Calculated properties

PmPr2Cs3S6 (space group C2/m), terbium incorporated on the praseodymium sublattice | DFT-HSE06 (remark: 4f levels left out) | (2+/0) level relative to the valence band maximum 0.33 eV | (2+/0) level's depth below the conduction band minimum 2.67 eV
cubic Y2O3 (space group Ia-3), calcium incorporated on the yttrium sublattice adjacent to aluminum incorporated on the yttrium sublattice | DFT-HSE06 | (0/1-) level relative to the valence band maximum 1.26 eV | (0/1-) level's depth below the conduction band minimum 4.40 eV
AuAgO2 (space group P21/c), carbon incorporated on the oxygen sublattice | DFT-HSE06 (remark: further charges may be stable) | (0/1-) level relative to the valence band maximum 1.32 eV | (0/1-) level's depth below the conduction band minimum 0.49 eV
Hf3O3N2 (space group Cmcm), carbon incorporated on the oxygen sublattice, site 4c at 0 0.75 0.25 | r2SCAN with HSE06 band edges (remark: further charges may be stable) | (4+/2+) level relative to the valence band maximum 1.55 eV | (4+/2+) level's depth below the conduction band minimum 3.03 eV | (2+/2-) level relative to the valence band maximum 1.76 eV | (2+/2-) level's depth below the conduction band minimum 2.82 eV
melt-quenched amorphous LaAlO3, electrons trapped by the film itself, mean over sites | DFT-HSE06 (remark: this method failed its lab check; a learned potential made the glass; often metastable) | (1-/2-) level relative to the valence band maximum 5.10 eV | (1-/2-) level's depth below the conduction band minimum 0.17 eV
GaAs, hydrogen interstitial defect adjacent to tin incorporated on the gallium sublattice | DFT-r2SCAN | (2+/0) level relative to the valence band maximum 0.23 eV
InSbS (space group C2/m), Sb vacancy | DFT-HSE06 | (0/1-) level relative to the valence band maximum 0.51 eV | (0/1-) level's depth below the conduction band minimum 0.90 eV | (1-/3-) level relative to the valence band maximum 1.26 eV | (1-/3-) level's depth below the conduction band minimum 0.15 eV
cubic BAs, arsenic on the boron site | r2SCAN with HSE06 band edges (remark: further charges may be stable) | (2+/1+) level relative to the valence band maximum 0.74 eV | (2+/1+) level's depth below the conduction band minimum 1.09 eV | (1+/0) level relative to the valence band maximum 1.25 eV | (1+/0) level's depth below the conduction band minimum 0.58 eV